Mn4NbZr (#160) | DFT-r2SCAN | cohesive energy: 4.23 eV atom⁻¹ | density of states at the Fermi level: 0.68 per eV per atom | γ_band: 9.60 mJ/(mol K²) | volumetric mass density: 7.10 g/cm^3
ordered Ta0.2Nb0.8Mn (#123) | DFT-r2SCAN | cohesive energy: 4.99 eV atom⁻¹ | density of states at the Fermi level: 0.29 per eV per atom | γ_band: 1.36 mJ/(mol K²) | volumetric mass density: 9.68 g/cm^3 | formation energy with SOC: -0.014 eV atom⁻¹
SnGaIn3 (#11) | DFT-r2SCAN | cohesive energy: 2.58 eV atom⁻¹ | density of states at the Fermi level: 0.38 per eV per atom | γ_band: 4.55 mJ/(mol K²) | volumetric mass density: 6.97 g/cm^3 | formation energy with SOC: 0.076 eV atom⁻¹
pyrochlore Ru2Bi2O7 | DFT-r2SCAN | cohesive energy: 4.59 eV atom⁻¹ | density of states at the Fermi level: 0.24 per eV per atom | γ_band: 6.2 mJ/(mol K²) | volumetric mass density: 8.82 g/cm^3 | formation energy with SOC: -1.143 eV atom⁻¹
Au2Pd2V (#139) | DFT-r2SCAN | cohesive energy: 4.13 eV atom⁻¹ | density of states at the Fermi level: 0.71 per eV per atom | γ_band: 8.40 mJ/(mol K²) | volumetric mass density: 13.83 g/cm^3 | formation energy with SOC: -0.184 eV atom⁻¹
ordered Ta0.5Nb0.5Mn (#225) | DFT-r2SCAN | cohesive energy: 5.26 eV atom⁻¹ | density of states at the Fermi level: 0.30 per eV per atom | γ_band: 1.40 mJ/(mol K²) | volumetric mass density: 11.25 g/cm^3 | formation energy with SOC: -0.061 eV atom⁻¹
ScUPo3 (#63) | r2SCAN+rVV10 | cohesive energy: 4.44 eV atom⁻¹ | density of states at the Fermi level: 0.10 per eV per atom | γ_band: 1.15 mJ/(mol K²) | volumetric mass density: 9.29 g/cm^3 | formation energy with SOC: -0.792 eV atom⁻¹
Y2MnGaC (P4/mmm) | DFT-r2SCAN | cohesive energy: 4.91 eV atom⁻¹ | density of states at the Fermi level: 0.39 per eV per atom | γ_band: 4.60 mJ/(mol K²) | volumetric mass density: 5.46 g/cm^3